First-principles data

Crystal  Symmetry  Case  Functional  Remark  Result
Ni6GaAl5  Cmmm  -  r²SCAN  -  reflectance at a wavelength of 450 nm 48 %; reflectance at a wavelength of 550 nm 35 %; reflectance at a wavelength of 633 nm 31 %; reflectance at a wavelength of 650 nm 32 %
amorphous (Ta2O5)0.137(La2O3)0.124(Al2O3)0.046(TeO2)0.693  -  -  r²SCAN  a learned potential made the glass  zero-frequency dielectric constant 17.800
Fe6GaSi  R-3m  -  GGA-PBEsol  -  ΔH_f -0.26 eV per atom
YMoB4  Pbam, No. 55  hole transport  r²SCAN+SOC  The undoped crystal's own electrons and holes change the coefficient by 10 μV/K or more up to 10¹⁸ per cm³ at 300 K, up to 10¹⁹ at 600 K and up to 10²⁰ at 900 K, and the second set's often at heavier doping and lower temperature too. Those values, of which some even have their sign reversed, hang on the gap, and on giving electrons and holes the same relaxation time. r2SCAN usually makes a gap too narrow. HSE06 gives these bands a gap of 0.54 eV  600 K Seebeck coefficient when doped to 1e+18 carriers per cubic centimeter 31 μV K⁻¹; 600 K Seebeck coefficient when doped to 1e+19 carriers per cubic centimeter 192 μV K⁻¹; 600 K Seebeck coefficient when doped to 1e+20 carriers per cubic centimeter 234 μV K⁻¹; 600 K Seebeck coefficient when doped to 1e+21 carriers per cubic centimeter 77 μV K⁻¹
Zn2P2S7  C2, No. 5  -  r²SCAN  -  bulk elastic modulus 31 GPa
C4H10Cl2N6O4Zn  P21/c  at 8 GPa  r²SCAN  -  calculated energy band gap 4.86 eV
AgTi4S8  C2/m, No. 12  -  r²SCAN  -  bulk elastic modulus 46 GPa
Cr2SnTeO8  Cmmm, No. 65  -  r²SCAN+U  -  energy above the hull (EAH) 44 meV per atom; volumetric mass density 6.09 g/cm^3; E_form (SOC) -1.869 eV per atom